Computed values

crystal & space group & system & lab value & method & remark & electron effective mass m* [m0] \\
\hline
Li$_2$TaO$_3$ & C2/m, no. 12 & C2/m-ordered & - & PBEsol & doubtful: the gap is so narrow that the bands may be inverted & 1.42 \\
NaTlPtO$_4$ & Imma, no. 74 & - & - & r2SCAN & - & 0.64 \\
brookite titanium dioxide & - & under biaxial strain of -0.75% in the (001) plane & unstrained TiO2 (anatase, I41/amd): electron mass 1 m_e (approximate) & PBEsol & - & 1.30 \\
KSnBrI$_2$ & P2$_1$/m, no. 11 & - & - & rVV10 & - & 0.65 \\
LuSc3N4 & P-6m2 & - & - & PBEsol & doubtful: the gap is so narrow that the bands may be inverted & 0.30 \\
Be$_8$CoIrAl$_2$ & P$\bar{4}$m2, no. 115 & - & - & LAK & - & 0.38 \\
UTi2O6 & C2/m & - & - & r2SCAN+U & - & 4.20 \\
LiTaNb$_2$O$_8$ & Cm, no. 8 & - & - & r2SCAN & doubtful & 1.47 \\
KCaPmBr$_6$ & P$\bar{3}$1c, no. 163 & - & - & r2SCAN+rVV10 & - & 4.60 \\
NpBrCl2 & Cc & - & - & r2SCAN+rVV10 & - & 17.00 \\
K2Co2PtO6 & C2/m & - & - & r2SCAN+U & - & 1.90 \\
yttrium tantalate & P$\bar{4}$m2, no. 115 & at p = 2.5 GPa & - & PBEsol & doubtful & 0.65 \\
NbIO$_4$F$_2$ & P1, no. 1 & - & - & optB88-vdW & - & 1.16 \\
NaInSe$_2$ & I$\bar{4}$2d, no. 122 & in the NaInS$_2$ lattice & - & r2SCAN+rVV10 & - & 0.23 \\
jarlite-type Na$_2$Sr$_7$Al$_6$F$_{34}$ & - & - & - & r2SCAN & - & 0.55 \\
SrSnS$_2$ & P2$_1$/c, no. 14 & - & - & r2SCAN+rVV10 & - & 0.38 \\